DFT results

r2SCAN run on Ba4PI4Br (space group C2/m, No. 12) finished: average bond length from I to its 3 closest atoms = 3.466 Å, average bond length from Br to its 3 closest atoms = 3.415 Å